C14H12InN5O8 (Aea2, #41) | r2SCAN+rVV10 | ρ_calc: 1.96 g/cm3
Na2Li (Cmcm) | PBEsol | ρ_calc: 0.949 g/cm3 | average distance from each atom to its closest neighbor: 3.358 Å | cell length a: 10.67 Å | lattice constant b: 6.045 Å | length of lattice vector c: 5.746 Å | average distance between Na and its 12 nearest neighbours: 3.535 Å
Zr4Al3C6 (P6_3/mmc, #194) | r2SCAN | ρ_calc: 5.36 g/cm3 | energy relative to the most stable decomposition products: -1 meV/atom | crystal binding energy relative to isolated atoms: 6.83 eV per atom | density of states at the Fermi energy: 0.07 per eV per atom
Al4C3 (P-3m1) | r2SCAN | ρ_calc: 2.98 g/cm3 | energy relative to the most stable decomposition products: 18 meV/atom | crystal binding energy relative to isolated atoms: 5.53 eV per atom [expt.: Al4C3 (R-3m): density 2.99 g/cm³ (theoretical density)]
Zn2VN3 (Cmc21) | r2SCAN | ρ_calc: 5.39 g/cm3 | energy relative to the most stable decomposition products: -126 meV/atom | crystal binding energy relative to isolated atoms: 4.24 eV per atom
Hf2O3S (P2_1/c, #14) | r2SCAN | ρ_calc: 9.62 g/cm3 | energy relative to the most stable decomposition products: 72 meV/atom | crystal binding energy relative to isolated atoms: 7.27 eV per atom
CuAlS2 (R-3m, #166) | HSE06 | ρ_calc: 3.445 g/cm3 | average distance from each atom to its closest neighbor: 2.217 Å | cell length a: 3.543 Å | length of lattice vector c: 20.57 Å | ⟨dNN⟩ (Cu site, 2-fold coordination): 2.153 Å [expt.: CuAlS2 (chalcopyrite, I-42d): density 3.47 g/cm³]
BaGa2GeTe5 (I4/mmm, #139) | r2SCAN | ρ_calc: 5.53 g/cm3 | energy relative to the most stable decomposition products: 330 meV/atom | crystal binding energy relative to isolated atoms: 2.97 eV per atom | density of states at the Fermi energy: 0.34 per eV per atom
SnSHCl (R3m, #160) | r2SCAN+D3(BJ) | ρ_calc: 4.384 g/cm3 | average distance from each atom to its closest neighbor: 2.344 Å | cell length a: 3.543 Å | length of lattice vector c: 19.57 Å | ⟨dNN⟩ (Sn site, 3-fold coordination): 2.076 Å
LaInS3 (Pnma, #62) | r2SCAN+rVV10 | ρ_calc: 5.30 g/cm3 | energy relative to the most stable decomposition products: 1 meV/atom | crystal binding energy relative to isolated atoms: 4.89 eV per atom [expt.: LaInS3 (orthorhombic, Pbam): density 4.73 g/cm³ (directly measured density)]
Sr4AgO6 (P-1, #2) | r2SCAN | ρ_calc: 5.43 g/cm3 | energy relative to the most stable decomposition products: 52 meV/atom | crystal binding energy relative to isolated atoms: 4.68 eV per atom
amorphous W65N35 | r2SCAN (remark: a learned potential made the glass) | volumetric mass density: 15.580 g/cm3 | mean coordination number: 9.254 | mean bond distance: 2.618 Å | per-atom formation energy: 0.053 eV per atom
CaCuSnS2 (P4/nmm, #129) | r2SCAN | ρ_calc: 4.34 g/cm3 | energy relative to the most stable decomposition products: 365 meV/atom | crystal binding energy relative to isolated atoms: 3.84 eV per atom | density of states at the Fermi energy: 0.44 per eV per atom
V2OF7 (Pc, #7) | r2SCAN+U+rVV10 | ρ_calc: 3.62 g/cm3
PdSnSb (F-43m) | r2SCAN (remark: elastically unstable) | ρ_calc: 8.20 g/cm3
Zn2MnSnO6 (P1, #1) | r2SCAN+U+rVV10 | ρ_calc: 6.12 g/cm3 | energy relative to the most stable decomposition products: 52 meV/atom